{"formula": "manganese boride MnB₃", "sg": "P-6m2", "case": "double counting: fixed, bands: pbesol, kelvin: 600", "xc": "PBEsol+DMFT at 600 K with a fixed double counting, paramagnetic", "paramagnetic DMFT band gap [eV]": 0.0, "DMFT mass enhancement": 1.33, "linear specific-heat coefficient γ (DMFT, per f.u.) [mJ/(mol K²)]": 3.5, "max. long-lived local moment mz (DMFT, PM phase) [μ_B]": 0.22, "maximum DMFT instantaneous local moment √⟨m_z²⟩ [μ_B]": 1.86}
{"formula": "lutetium iron cobalt carbide Lu₃FeCo₂C₃", "sg": "P4₂/mmc", "case": "double counting: fixed, bands: r2scan, kelvin: 600", "xc": "r²SCAN+DMFT at 600 K with a fixed double counting, paramagnetic", "paramagnetic DMFT band gap [eV]": 0.0, "max. long-lived local moment mz (DMFT, PM phase) [μ_B]": 1.13, "maximum DMFT instantaneous local moment √⟨m_z²⟩ [μ_B]": 1.95}
{"formula": "LiMn2SbN", "sg": "P4/mmm", "case": "double counting: fixed, kelvin: 600", "xc": "r²SCAN+DMFT at 600 K with a fixed double counting, paramagnetic", "paramagnetic DMFT band gap [eV]": 0.0, "maximum DMFT instantaneous local moment √⟨m_z²⟩ [μ_B]": 3.64}
{"formula": "Ni2Pd16B3", "sg": "C2/m", "case": "double counting: fixed, bands: pbesol, kelvin: 600", "xc": "PBEsol+DMFT at 600 K with a fixed double counting, paramagnetic", "paramagnetic DMFT band gap [eV]": 0.0, "max. long-lived local moment mz (DMFT, PM phase) [μ_B]": 0.72, "maximum DMFT instantaneous local moment √⟨m_z²⟩ [μ_B]": 1.08}
{"formula": "niobium gallium carbide Nb₃GaC", "sg": "Cmcm", "xc": "PBEsol+DMFT at 600 K with a fixed double counting, paramagnetic", "paramagnetic DMFT band gap [eV]": 0.0, "DMFT mass enhancement": 1.10, "linear specific-heat coefficient γ (DMFT, per f.u.) [mJ/(mol K²)]": 6.4, "maximum DMFT instantaneous local moment √⟨m_z²⟩ [μ_B]": 1.71, "max. long-lived local moment mz (DMFT, PM phase) [μ_B]": 0.10}
{"formula": "Fe₂NiSn₃ intermetallic", "sg": "Cmmm", "case": "double counting: fixed, bands: pbesol, kelvin: 600", "xc": "PBEsol+DMFT at 600 K with a fixed double counting, paramagnetic", "paramagnetic DMFT band gap [eV]": 0.0, "DMFT mass enhancement": 3.36, "linear specific-heat coefficient γ (DMFT, per f.u.) [mJ/(mol K²)]": 99.3, "max. long-lived local moment mz (DMFT, PM phase) [μ_B]": 1.34, "maximum DMFT instantaneous local moment √⟨m_z²⟩ [μ_B]": 2.10}
{"formula": "erbium cobalt silicide ErCoSi", "sg": "Pnma", "xc": "PBEsol+DMFT at 600 K with a fixed double counting, paramagnetic", "remark": "4f levels left out; 4f moments left out", "paramagnetic DMFT band gap [eV]": 0.0, "DMFT mass enhancement": 1.27, "linear specific-heat coefficient γ (DMFT, per f.u.) [mJ/(mol K²)]": 6.7, "maximum DMFT instantaneous local moment √⟨m_z²⟩ [μ_B]": 1.43, "max. long-lived local moment mz (DMFT, PM phase) [μ_B]": 0.20}
{"formula": "Ti₃Mo₂Mn₄Al₃C₆", "sg": "Cmcm", "case": "j: 0.9, double counting: fixed, bands: r2scan, kelvin: 600", "xc": "r²SCAN+DMFT at 600 K with J = 0.9 eV and a fixed double counting, paramagnetic", "paramagnetic DMFT band gap [eV]": 0.0, "max. long-lived local moment mz (DMFT, PM phase) [μ_B]": 0.99, "maximum DMFT instantaneous local moment √⟨m_z²⟩ [μ_B]": 2.22}